Simulation summary

PET-OMAD-S (machine-learned potential) gives Hf4AuCu (C2/m) a unit-cell volume (12 atoms) of 228.9 Å³ and a volume per atom of 19.07 Å³.
DFT-r2SCAN predicts that trigonal RbGaMo2O8 (P-3m1) has a cell volume V (12 atoms) of 207.0 Å³.
DFT-r2SCAN gives Si24O48(O2) (R3m) a unit cell volume (hexagonal axes) of 5035 Å³ and a number of atoms in the cell of 222.
DFT-r2SCAN predicts that rhombohedral ZnPdF6 (R-3) has a unit cell volume (hexagonal axes) of 289.9 Å³ and a number of atoms in the cell of 24.